DFT results

1. tetragonal vanadium monoxide [I4/mmm, tetragonal]: LAK unit cell volume 41.97 Å³, number of formula units Z 2
2. tetragonal Zn2Ir2Fe [I4/mmm, tetragonal]: r²SCAN unit cell volume 134.9 Å³, number of atoms in the cell 10, volume per atom 13.49 Å³
3. rhombohedral PaOBr2 [R3m, rhombohedral]: r2SCAN+rVV10 unit cell volume (hexagonal axes, Z = 3) 283.8 Å³, volume per atom 23.65 Å³
4. B1 magnesium oxide: rigid-ion Morse (force field) unit cell volume (8 atoms) 76.24 Å³
5. rhombohedral In2BaO4 [R-3m, rhombohedral]: r2SCAN+D4 unit cell volume (hexagonal axes) 359.4 Å³, number of atoms in the cell 21
6. CdZn4O5 [R3m]: r²SCAN unit cell volume (hexagonal axes) 380.5 Å³, number of formula units Z 3, volume per atom 12.68 Å³
7. rhombohedral ZrMgN2 [R-3m, rhombohedral]: PBEsol unit cell volume (hexagonal axes, 12 atoms) 135.8 Å³
8. c-silicon: revTPSS unit cell volume 161.0 Å³, number of atoms in the cell 8